Computed values

## crystalline Ti3WC4 on amorphous Al2O3 with 2 O/nm² between them
r2SCAN with HSE06 band edges results
remark: a learned potential made the glass; doubtful
hole barrier: 2.892 eV

## amorphous BeHfO3 on GaN
r2SCAN with hybrid band edges results
remark: a learned potential made the glass
hole barrier: 1.175 eV

## Nb3Mg on top of a-HfO2
r2SCAN with HSE06 band edges results
remark: a learned potential made the glass; doubtful
hole barrier: 4.478 eV

## largely disordered CaNb on top of a-Al2O3, with 4.5 O/nm² at the interface
r2SCAN with HSE06 band edges results
remark: a learned potential made the glass; doubtful
hole barrier: 5.176 eV

## a-Ta0.9Ga0.1O2.4 deposited on 4H-SiC
r2SCAN with hybrid band edges results
remark: a learned potential made the glass
hole barrier: 2.243 eV

## Mn3Ti on top of a-HfSiO4
r2SCAN with HSE06 band edges results
remark: a learned potential made the glass; doubtful
hole barrier: 4.722 eV

## CaY on amorphous HfO2
r2SCAN with HSE06 band edges results
remark: a learned potential made the glass; doubtful
hole barrier: 4.59 eV

## a-Ti0.7Mg0.3O1.7 deposited on 4H-SiC
r2SCAN with hybrid band edges results
remark: a learned potential made the glass
hole barrier: 2.064 eV